Simulation summary

At the HSE06 level, AgGeSb (P2_13, no. 198) shows a heat of formation of 0.31 eV per atom.

At the HSE06 level, HfO(SO4) (Pnma) shows a calculated band gap of 5.93 eV.

According to r²SCAN+U, Y5Mo2O12 (C2/m) has an average QTAIM charge of Y of 2.25 e, an average QTAIM charge of Mo of 2.39 e and an average QTAIM charge of O of -1.34 e.

At the r²SCAN + spin-orbit coupling level, Ca3F2Sn (Cmcm, no. 63) (remark: The undoped crystal's own electrons and holes change the coefficient by 10 μV/K or more up to 10¹⁸ per cm³ at 900 K, and the second set's often at heavier doping and lower temperature too. Those values hang on the gap, and on giving electrons and holes the same relaxation time. r2SCAN usually makes a gap too narrow. HSE06 gives these bands a gap of 1.39 eV) shows an undoped electrical conductivity over relaxation time at 600 K of 9.1e-05 ×10¹⁸ per Ω m s and an undoped electrical conductivity over relaxation time at 900 K of 0.0082 ×10¹⁸ per Ω m s.

At the HSE06 level, Au2BiGe2Sb (Pm, no. 6) (-0.5% uniaxial strain along [001]) (remark: doubtful: it relaxed to a cell whose proportions differ from the given one's by over 8%) shows a calculated band gap of 0.00 eV.

According to r2SCAN, NaP2PrS6 (P2_1/c, no. 14) has an elastic stiffness C46 of -5.3 GPa.

According to r2SCAN, La6CuGa5 (Cmmm) has an ε_1 at 633 nm of -2.8 and an imaginary permittivity ε″ at 633 nm of 23.

According to r2SCAN, Ge2PtRuY (I-4m2, no. 119) has an average QTAIM charge of Y of 1.77 e, an average QTAIM charge of Ru of -0.49 e, an average QTAIM charge of Pt of -1.09 e and an average QTAIM charge of Ge of -0.10 e.

According to r2SCAN, BiInO6Sb (P4_2nm, no. 102) has a colour parameter L* of 48, an a* (CIELAB colour) of -1, a b* coordinate in CIELAB colour space of 7 and a C*_ab of 7.

According to r2SCAN, AlMg2Pd8 (C2/m, no. 12) has an average QTAIM charge of Mg of 1.59 e, an average QTAIM charge of Pd of -0.62 e and an average QTAIM charge of Al of 1.76 e.

According to r2SCAN, Pt9TiZr2 (P4/mmm, no. 123) has an occupation n_4d per Zr atom of 2.9, a DOS-weighted average of E − E_F over occupied Zr 4d states of -4.46 eV, an occupation n_3d per Ti atom of 2.7, a DOS-weighted average of E − E_F over occupied Ti 3d states of -3.64 eV, an occupation n_5d per Pt atom of 9.0 and a DOS-weighted average of E − E_F over occupied Pt 5d states of -4.27 eV.

According to r²SCAN+rVV10, HfRb2S3 (Cmcm, no. 63) has an average volume per atom of 30.0 Å^3/atom.